First-principles data

Ca5Si2N6 (C2/c, no. 15), mobile electrons by HSE06 with spin–orbit coupling → S (600 K, doping 1e+18 cm⁻³) -490 μV/K, S (600 K, doping 1e+19 cm⁻³) -295 μV/K, S (600 K, doping 1e+20 cm⁻³) -133 μV/K, S (600 K, doping 1e+21 cm⁻³) -65 μV/K